DFT results

We ran r2SCAN on titanium pyroarsenate in C2/c, #15 and found that its single-crystal elastic constant C44 is 64.4 GPa, its single-crystal elastic constant C55 is 73.3 GPa, its single-crystal elastic constant C66 is 48.2 GPa, its single-crystal elastic constant C15 is -46.0 GPa, its single-crystal elastic constant C25 is -2.7 GPa and its single-crystal elastic constant C35 is -3.0 GPa.

When Ag2Cu2TiS4 (silver copper titanium sulfide) in I-42m, #121 is calculated with PBE0, the wavenumber of the lowest-lying optical phonon at the Brillouin zone centre (negative if imaginary) is 49.81 cm⁻¹.

We ran PET-OMAD-S+D3(BJ) (machine-learned potential) on a sheet of HfZrS2Se2 in C2/m (2 layers) and found that its cleavage energy Ecl is 0.73 J m-2.

When Li2UTe3 (lithium uranium telluride) in C2/m, #12 is calculated with r²SCAN+rVV10, the DOS-weighted average of E − EF over occupied Te 5p states is -2.25 eV.